glassy SiLaAlOxNy (Si:La:Al = 56:36:8, O:N = 85:15); r²SCAN+rVV10 (remark: a learned potential made the glass); mass density ρm: 4.29 g/cm3
C15H13BrN2 (space group #2); r²SCAN+rVV10; average QTAIM atomic volume of C: 10.0 Å3; average QTAIM atomic volume of H: 6.5 Å3; average QTAIM atomic volume of N: 13.7 Å3; average QTAIM atomic volume of Br: 37.7 Å3
chalcopyrite CdSnAs2 (space group I-42d), Al on Sn's site; HSE06; acceptor level (−/0) above Ev: 0.02 eV; acceptor level (−/0) below Ec: 0.26 eV
Rb2LiMnH6 (space group P-3m1); r2SCAN; absolute value of the nuclear quadrupole coupling constant of lithium: 0.319 MHz; max. NQR freq. (Li): 0.159 MHz; manganese electric field gradient (Vzz): -13.2 ×10²¹ V/m²; EFG asymmetry parameter η at the Mn site: 0.00; absolute value of the nuclear quadrupole coupling constant of manganese: 105 MHz; max. NQR freq. (Mn): 31.5 MHz